DFT results

We ran PET-OMat-S (machine-learned potential) on Cd₂Se₂TeZn (space group I4̄m2, No. 119) and found that its conventional cell volume (Z = 2) is 355.9 Å³ and its volume per atom is 29.66 Å³.
We ran DFT (PBEsol) on ordered MgS₀.₇₅Te₀.₂₅ (space group P3m1, No. 156) and found that its conventional cell volume (8 atoms) is 199.1 Å³.
We ran DFT (PBEsol) on Sn (space group P6₃/mmc, No. 194) and found that its cell volume (8 atoms) is 283.5 Å³ and its volume per atom is 35.43 Å³.
We ran r2SCAN meta-GGA on NScTi (space group F4̄3m, No. 216) and found that its conventional cell volume (Z = 16) is 682.6 Å³ and its volume per atom is 14.22 Å³.
We ran DFT (PBEsol) on ordered Ge₀.₆₂₅Si₀.₃₇₅ (space group Cm, No. 8) and found that its cell volume V (16 atoms) is 346.0 Å³.
When Ba₂ScSr (space group P4mm, No. 99) is calculated with optB88-vdW, the cell volume V is 183.1 Å³ and the number of atoms in the cell is 4.
We ran r2SCAN meta-GGA on GaMg₃Rh₃ (space group Cmmm, No. 65) and found that its unit cell volume is 454.2 Å³ and its number of formula units Z is 4.
We ran PBE+D3 on zinc-blende AlP (space group F-43m) and found that its cell volume V is 164.3 Å³ and its number of formula units Z is 4.
When BiIrO₅Y (space group C2/m, No. 12) is calculated with r²SCAN+rVV10, the cell volume (32 atoms) is 436.5 Å³.
We ran HSE06 hybrid DFT on perovskite-type NbO₃Rb (space group Amm2, No. 38) and found that its cell volume V is 138.5 Å³, its number of formula units Z is 2 and its volume per atom is 13.85 Å³.
When perovskite F₃KMg (space group Pm3̄m, No. 221) is calculated with WC, the volume of the unit cell is 63.92 Å³ and the number of atoms in the cell is 5.
When CsLiS₂Zn (space group I4̄m2, No. 119) is calculated with r2SCAN meta-GGA, the cell volume (10 atoms) is 231.4 Å³ and the volume per atom is 23.14 Å³.
When Mo2N (space group I41/amd) is calculated with DFT-LDA, the unit cell volume is 139.0 Å³, the number of atoms in the cell is 12 and the volume per atom is 11.58 Å³.
We ran DFT-LDA on Al₃H₆KO₁₄S₂ (space group R3̄m, No. 166) and found that its unit cell volume (hexagonal axes, 78 atoms) is 686.4 Å³.
We ran r2SCAN meta-GGA on CuGeP2 (space group Pmc21) and found that its conventional cell volume (Z = 2) is 148.1 Å³ and its volume per atom is 18.51 Å³.
We ran HSE06 hybrid DFT on GaIn₂N₄Sc (space group Cmmm, No. 65) and found that its conventional cell volume is 183.5 Å³ and its number of formula units Z is 2.
We ran DFT (PBEsol) on HfPbS₃ (space group Pm3̄m, No. 221) and found that its unit cell volume (Z = 1) is 118.3 Å³.
We ran DFT (PBEsol) on Mg2Y3ScPd6 (space group I4mm) and found that its cell volume V is 445.5 Å³, its number of atoms in the cell is 24 and its volume per atom is 18.56 Å³.
We ran r²SCAN+rVV10 on F₆NaV₂ (space group P3̄1m, No. 162) and found that its unit cell volume is 112.9 Å³, its number of atoms in the cell is 9 and its volume per atom is 12.54 Å³.
When ordered SrSe₀.₇₅S₀.₂₅ (space group Pm3̄m, No. 221) is calculated with r²SCAN+rVV10, the cell volume (8 atoms) is 237.0 Å³.
When As₄C₆MgNb₈ (space group P2/m, No. 10) is calculated with r2SCAN meta-GGA, the unit-cell volume (19 atoms) is 276.3 Å³.
When Br₃ClKPdRb (space group Pm, No. 6) is calculated with DFT (PBEsol), the cell volume V is 234.1 Å³ and the number of atoms in the cell is 7.
We ran PET-OMAD-S (machine-learned potential) on Pb₆S₅ (space group C2/m, No. 12) and found that its cell volume is 588.6 Å³, its number of atoms in the cell is 22 and its volume per atom is 26.75 Å³.
When CoTeO3 (space group Pnma) is calculated with HSE06 hybrid DFT, the unit cell volume is 241.8 Å³ and the number of formula units Z is 4.